Formula, Space group, Functional, Remark, Total spin moment per formula unit [μB]
Cl6 Cs1 Cu2 Rb1, P2/c, r2SCAN+rVV10, -, 0.00
N12 P6 Se1 Sr4, I-43m, r2SCAN meta-GGA, -, 0.00
Hf2Ti3Ge4, P21/c, r2SCAN meta-GGA, -, 0.00
Cs4 F2 Fe4 O7, P-3, DFT (PBE), -, 0.00
MoPt2Si3, Pmc21, r2SCAN meta-GGA, -, 0.00
RaCo2V2O8, I41/acd, r2SCAN+U, -, 0.00
O6 Sr3 V2, I4/mmm, r2SCAN+rVV10, another spin order may be lower, 3.64
Li4 Pu1 Se8 Y3, R-3m, r2SCAN meta-GGA, -, 0.00
Co1 Th1 Y2, Pnma, r2SCAN meta-GGA, the magnetic order is undecided, 0.81
C4H12Cu3N20, P-1, r2SCAN+rVV10, -, 3.00
vanadyl molybdate, P4/nmm, HSE06 hybrid DFT, the magnetic order is undecided, 0.00
Co1 Cu1 Mn2 Sb2, P-4m2, revPBE, -, 8.00